Simulation summary

Ti₂TaVGe₂ (Immm) was studied in r2SCAN+SOC, where its calculated energy band gap equals 0.00 eV.